At the r2SCAN+rVV10 level, Pca21 HfO2(100) on Fm-3m Cu(100) (remark: an idealized interface; this method failed its lab check) shows an ion-clamped inverse interfacial capacitance C_i⁻¹ of 0.1 m²/F and a ΔEOT (frozen ions) of 0.0 Å.
According to r2SCAN+rVV10, MgAl2O4(100)/Ni(100) (remark: an idealized interface; this method failed its lab check) has an ion-clamped inverse interfacial capacitance C_i⁻¹ of 0.2 m²/F and a ΔEOT (frozen ions) of 0.1 Å.